DFT results

According to DFT (r2SCAN), a dilute P solute in Ti3Ge in I-4 (remark: it replaces Ge) has a heat of solution at saturation of 0.25 eV and a change of volume of -5.8 Å³ per solute atom.
According to DFT (r2SCAN), a dilute Sn solute in Mg2Cu3Si in P63/mmc (remark: it replaces Si) has a heat of solution at saturation of 0.27 eV and a change of volume of 12.2 Å³ per solute atom.
According to DFT (r2SCAN), a dilute Al solute in C14 Laves phase TiFe2 in P63/mmc (remark: it replaces Fe) has a heat of solution at saturation of 0.10 eV and a change of volume of 1.4 Å³ per solute atom.
According to DFT (r2SCAN), Zn at infinite dilution in ε-TaN in P-62m, #189 (remark: it replaces Ta) has a heat of solution at saturation of 1.70 eV and a change of volume of -0.9 Å³ per solute atom.
According to DFT (r2SCAN), Co at infinite dilution in Hf₃Al₃N in Fd-3m, #227 (remark: it replaces Al) has a heat of solution at saturation of -0.90 eV and a change of volume of -6.6 Å³ per solute atom.
According to r²SCAN+rVV10, a dilute Rh solute in alpha-SnO in P4/nmm (remark: it replaces Sn) has a heat of solution at saturation of 4.24 eV and a change of volume of -2.6 Å³ per solute atom.